Ba5TiN4F2 (Amm2)
functional: DFT (r2SCAN)
electron density of states mass: 0.96 m_e
effective density of conduction states at 300 K: 2.4e+19 per cm³
distance to the next conduction band: 0.87 eV
hole mass: 1.3 m_e
hole density of states mass: 2.0 m_e
effective density of valence states at 300 K: 7e+19 per cm³

defect chalcopyrite CdGa2Te4 (I-4)
functional: r2SCAN+rVV10
electron density of states mass: 0.40 m_e
effective density of conduction states at 300 K: 6.4e+18 per cm³
distance to the next conduction band: 0.09 eV
hole mass: 0.58 m_e
hole density of states mass: 1.2 m_e
effective density of valence states at 300 K: 3.3e+19 per cm³

C12H25NO13 (P1)
functional: r2SCAN+rVV10
electron density of states mass: 17 m_e
effective density of conduction states at 300 K: 1.8e+21 per cm³
distance to the next conduction band: 0.86 eV
hole mass: 7.8 m_e
hole density of states mass: 6.9 m_e
effective density of valence states at 300 K: 4.6e+20 per cm³

EuICl (Pnma)
functional: r2SCAN+rVV10
electron density of states mass: 0.32 m_e
effective density of conduction states at 300 K: 4.5e+18 per cm³
distance to the next conduction band of its spin: 0.62 eV
distance to the conduction bottom of the other spin: 0.41 eV
distance to the next valence band of its spin: 0.00 eV
distance to the valence top of the other spin: 2.64 eV

NaTbS2 (R-3m)
functional: DFT (r2SCAN)
electron density of states mass: 1.4 m_e
effective density of conduction states at 300 K: 4e+19 per cm³
distance to the next conduction band: 2.78 eV
hole mass: 1.1 m_e
hole density of states mass: 2.2 m_e
effective density of valence states at 300 K: 8.1e+19 per cm³

CsTl2ClF2 (P2_1/m)
functional: r2SCAN+rVV10
electron density of states mass: 1.6 m_e
effective density of conduction states at 300 K: 5.3e+19 per cm³
distance to the next conduction band: 0.28 eV
hole mass: 2.1 m_e
hole density of states mass: 3.7 m_e
effective density of valence states at 300 K: 1.8e+20 per cm³

Sr2ZnRuO5 (Cmc2_1)
functional: DFT (r2SCAN)
electron density of states mass: 23 m_e
effective density of conduction states at 300 K: 2.8e+21 per cm³
distance to the next conduction band of its spin: 0.00 eV
hole mass: 2.8 m_e
hole density of states mass: 7.7 m_e
effective density of valence states at 300 K: 5.4e+20 per cm³

C26H36N2O4 (P-1)
functional: r2SCAN+rVV10
electron density of states mass: 13 m_e
effective density of conduction states at 300 K: 1.2e+21 per cm³
distance to the next conduction band: 0.03 eV
hole mass: 7.6 m_e
hole density of states mass: 8.9 m_e
effective density of valence states at 300 K: 6.6e+20 per cm³